First-principles data

compound; symmetry; method; result
Mg5Co2O8; Immm; r²SCAN+U; "unit cell volume (Z = 2) 291.9 Å³; volume per atom 9.730 Å³"
TiTaCu₄; Immm, #71; r²SCAN+D3(BJ)-ATM; volume of the conventional unit cell (Z = 2) 156.6 Å³
Y₃Rh₇As₄; C2/m, #12; r2SCAN meta-GGA; "volume of the conventional unit cell 470.7 Å³; number of atoms in the cell 28; volume per atom 16.81 Å³"
HfSn₂O₆; P-31m, #162; rev-vdW-DF2; volume of the unit cell (9 atoms) 110.2 Å³
BaIrGa₂; Cmcm, #63; DFT (PBEsol); "volume of the unit cell 363.9 Å³; number of atoms in the cell 16; volume per atom 22.74 Å³"
Sc₄InN₅; C2/m, #12; DFT (PBE); "volume of the conventional unit cell 236.8 Å³; number of atoms in the cell 20"
cubic K₃ScF₆; Fm-3m, #225; PET-OMat-S (machine-learned potential); "unit cell volume 752.0 Å³; number of atoms in the cell 40"
Ga₂AlNSb₂; P3m1, #156; PET-OMat-S (machine-learned potential); "unit cell volume 142.4 Å³; number of atoms in the cell 6"
Ba2ZrTiO6; P4mm; PBEsol+U; "conventional cell volume 137.8 Å³; number of formula units Z 1; volume per atom 13.78 Å³"
Cd₃SSeTe; Imm2, #44; DFT-LDA; "unit cell volume (Z = 2) 336.4 Å³; volume per atom 28.03 Å³"
Si₂GeSn; Cm, #8; PET-OMat-S (machine-learned potential); "unit-cell volume 590.2 Å³; number of formula units Z 6"
C₉H₆N₃O₇Tb; P-1, #2; r²SCAN+rVV10; "conventional cell volume 526.2 Å³; number of formula units Z 2; volume per atom 10.12 Å³"
Cd₂HgS₂Se; P3m1, #156; Stillinger-Weber (force field); unit cell volume (Z = 1) 155.3 Å³
Ge3Sn; P3m1; PET-OMAD-S (machine-learned potential); "unit cell volume 204.5 Å³; number of formula units Z 2; volume per atom 25.57 Å³"
D019 V₃Sn; -; PET-OMat-S (machine-learned potential); cell volume V (8 atoms) 125.4 Å³
Lu₂ScAlO₆; I4/m, #87; CHGNet 0.3.0 (machine-learned potential); "conventional cell volume 221.5 Å³; number of atoms in the cell 20"